Calculated properties

Formula  Symmetry  Method  Remark  Result
Mg3ZnSi4As8  P1  DFT (PBEsol)  -  unit cell volume 366.1 Å³; number of atoms in the cell 16; volume per atom 22.88 Å³
SrNi3Ge2  P63/mmc  r2SCAN meta-GGA  -  unit cell volume (12 atoms) 199.7 Å³
MnP-type PdSi  -  DFT (PBE)  -  volume of the conventional unit cell (8 atoms) 120.8 Å³
NbW2  Fd-3m  PET-MAD-S 1.6 (machine-learned potential)  -  conventional cell volume 414.5 Å³; number of formula units Z 8
AlAg$_3$Co$_2$  P2/m  DFT (PBEsol)  -  unit cell volume 84.37 Å³; number of formula units Z 1; volume per atom 14.06 Å³
Be$_4$LaCsN$_4$  P4/mbm  r²SCAN+rVV10  -  volume of the conventional unit cell 274.4 Å³; number of formula units Z 2
Rb₂TaNbO₆  P4mm, no. 99  r2SCAN meta-GGA  -  cell volume V 162.1 Å³; number of formula units Z 1; volume per atom 16.21 Å³
CuPt-ordered AlGaAs$_2$  -  GFN1-xTB (tight binding)  -  unit-cell volume (hexagonal axes) 273.8 Å³; number of formula units Z 3
SiH$_4$  I$\bar{4}$3m  rev-vdW-DF2  doubtful: two programs disagree under rev-vdW-DF2  volume of the unit cell 136.9 Å³; number of formula units Z 2
α-rhombohedral B  -  MACE-MPA-0+D3(BJ) (machine-learned potential)  -  volume of the conventional unit cell (hexagonal axes, 36 atoms) 251.7 Å³
InGa3BNP4  Cm  PET-MAD-S 1.6 (machine-learned potential)  -  unit cell volume (Z = 2) 346.5 Å³
Ga$_9$Ru$_2$Tm$_3$  Immm  r2SCAN meta-GGA  -  unit-cell volume 481.3 Å³; number of formula units Z 2; volume per atom 17.19 Å³
W3Pb  Pm-3n  r2SCAN meta-GGA  -  conventional cell volume 138.6 Å³; number of atoms in the cell 8
AgYBaTe$_3$  Cmcm  r2SCAN meta-GGA  -  unit cell volume 786.8 Å³; number of atoms in the cell 24
TaCoRuPt  Pmmm  r2SCAN meta-GGA  -  unit cell volume (4 atoms) 56.76 Å³
Ga$_3$Co$_5$  Cmmm  MACE-MPA-0 (machine-learned potential)  -  unit-cell volume (16 atoms) 188.4 Å³; volume per atom 11.77 Å³
IrBH  Pmmm  r2SCAN meta-GGA  -  unit cell volume (3 atoms) 31.02 Å³
Cu$_5$Pt$_4$  I4/mmm  EAM (force field)  -  unit-cell volume (Z = 2) 226.3 Å³
BeB$_2$C$_2$  Pm  r2SCAN meta-GGA  -  volume of the unit cell 39.65 Å³; number of formula units Z 1; volume per atom 7.930 Å³
cubic SnTe  -  r2SCAN meta-GGA  -  unit cell volume 258.7 Å³; number of atoms in the cell 8
BiAs  R3m  r²SCANh  -  cell volume V (hexagonal axes, Z = 3) 172.1 Å³
hexagonal Y2O2S  P-3m1  DFT (PBE)  -  cell volume 83.13 Å³; number of atoms in the cell 5
CuSb2Se6  C2/m  r²SCAN+rVV10  -  volume of the unit cell 457.6 Å³; number of formula units Z 2; volume per atom 25.42 Å³
Sn$_3$HgCs$_2$Se$_8$  P2$_1$2$_1$2$_1$  MS2  -  cell volume 1980 Å³; number of formula units Z 4; volume per atom 35.35 Å³